Computed values

Compound & Symmetry & Functional & Result \\
\hline
ordered K$_{0.5}$Na$_{0.5}$S & #189 & r²SCAN+rVV10 & V$_{zz}$(K) -0.80 ×10²¹ V/m²; asymmetry parameter of the electric field gradient at K 0.26; unsigned quadrupole coupling constant (QCC) of K 1.16 MHz; frequency of the uppermost K NQR line 0.589 MHz; V$_{zz}$(Na) 0.147 ×10²¹ V/m²; asymmetry parameter of the electric field gradient at Na 0.82 \\
ordered Y$_3$RhTe$_{1.5}$S$_{0.5}$ & #12 & r²SCAN+rVV10 & V$_{zz}$(Rh) -2.48 ×10²¹ V/m²; asymmetry parameter of the electric field gradient at Rh 0.54; V$_{zz}$(S) 0.63 ×10²¹ V/m²; asymmetry parameter of the electric field gradient at S 0.03; unsigned quadrupole coupling constant (QCC) of S 1.05 MHz; frequency of the uppermost S NQR line 0.525 MHz \\
Rh$_2$PtGa$_2$ & #164 & DFT (r2SCAN) & V$_{zz}$(Rh) -0.83 ×10²¹ V/m²; asymmetry parameter of the electric field gradient at Rh 0.00; V$_{zz}$(Ga) 1.58 ×10²¹ V/m²; asymmetry parameter of the electric field gradient at Ga 0.00; unsigned quadrupole coupling constant (QCC) of Ga 6.52 MHz; frequency of the uppermost Ga NQR line 3.26 MHz \\
Ba$_3$Cr$_2$NpO$_9$ & #164 & r²SCAN+U & V$_{zz}$(Cr) 0.04 ×10²¹ V/m²; asymmetry parameter of the electric field gradient at Cr 0.00; unsigned quadrupole coupling constant (QCC) of Cr 0.146 MHz; frequency of the uppermost Cr NQR line 0.073 MHz \\